Simulation summary

triclinic Al1 Cd1 Ga1 Na2 Se8 Zn3 (P1) by MACE-MPA-0 (machine-learned potential) => unit cell volume 422.0 Å³, number of atoms in the cell 16, volume per atom 26.38 Å³
monoclinic BaSrTi2O6 (BST50) (Pm) by PET-MAD-S 1.6 (machine-learned potential) => unit cell volume 124.6 Å³, number of atoms in the cell 10, volume per atom 12.46 Å³
triclinic Cl1 I1 S1 (P1) by rVV10 (remark: doubtful: it relaxed to a cell whose proportions differ from the given one's by over 8%) => unit cell volume (6 atoms) 201.6 Å³
tetragonal HfO2 (hafnium oxide) (P4_2/nmc) by DFT-PBEsol => unit cell volume 64.20 Å³, number of atoms in the cell 6
orthorhombic Cd1 Hg2 S3 (Cmc2_1) by Stillinger-Weber (force field) => unit cell volume (24 atoms) 600.7 Å³
Sn2P2Se6 (P21/c) by DFT-PBE => unit cell volume (20 atoms) 544.8 Å³, volume per atom 27.24 Å³
monoclinic Al1 Ga1 N1 P1 (Cm) by PET-MAD-S 1.6 (machine-learned potential) => unit cell volume 240.2 Å³, number of atoms in the cell 16
trigonal Ca1 Cl1 N1 Zn1 (P-3m1) by DFT-HSE06 => unit cell volume (Z = 2) 147.2 Å³
tetragonal Cd1 Ni6 Ti1 (P4/mmm) by PET-OMat-S (machine-learned potential) => unit cell volume 98.36 Å³, number of atoms in the cell 8
tetragonal Al1 Nb1 Rh1 Ru1 (P4mm) by PET-MAD-S 1.6 (machine-learned potential) => unit cell volume (Z = 1) 59.11 Å³, volume per atom 14.78 Å³
tetragonal C4 Nb3 Ta1 (I4/mmm) by N12 => unit cell volume 172.4 Å³, number of formula units Z 2, volume per atom 10.78 Å³
tetragonal Co1 Ga3 Ti2 (P4/mmm) by DFT-PBEsol => unit cell volume 83.55 Å³, number of formula units Z 1
orthorhombic Be1 F1 H1 O1 (P2_12_12_1) by r²SCAN+rVV10 => unit cell volume 126.2 Å³, number of formula units Z 4
trigonal Bi2 Ga1 In5 P4 (P3m1) by PET-MAD-S 1.6 (machine-learned potential) => unit cell volume 341.4 Å³, number of formula units Z 1
LiNbO3-type magnesium metastannate by DFT-PBEsol => unit cell volume (hexagonal axes) 335.9 Å³, number of atoms in the cell 30, volume per atom 11.20 Å³
orthorhombic Cu1 Dy3 O1 (Cmcm) by DFT-r2SCAN => unit cell volume 398.8 Å³, number of atoms in the cell 20
trigonal Be3 C2 N4 O1 (P-3m1) by DFT-r2SCAN => unit cell volume 75.40 Å³, number of atoms in the cell 10, volume per atom 7.540 Å³
Cu4SnAs10 (R3m) by MACE-MPA-0 (machine-learned potential) => unit cell volume (hexagonal axes) 1029 Å³, number of formula units Z 3, volume per atom 22.88 Å³
MoCoB (Pnma) by DFT-PBE => unit cell volume 122.9 Å³, number of atoms in the cell 12
orthorhombic Fe6 Gd1 Ge6 (Cmcm) by PBE+U => unit cell volume (Z = 4) 746.2 Å³
monoclinic Bi3 In1 S6 (P2_1/m) by r²SCAN+rVV10 => unit cell volume 507.2 Å³, number of formula units Z 2
orthorhombic Co1 Cr2 Ni1 Zn2 (Amm2) by PET-OMat-S (machine-learned potential) => unit cell volume (12 atoms) 144.0 Å³
rhombohedral Mg1 S3 Se2 Zn4 (R3m) by PBEsol+D3(BJ) => unit cell volume (hexagonal axes, 30 atoms) 615.8 Å³
MnGe (P6/mmm) by PET-OMat-S (machine-learned potential) => unit cell volume 90.25 Å³, number of formula units Z 3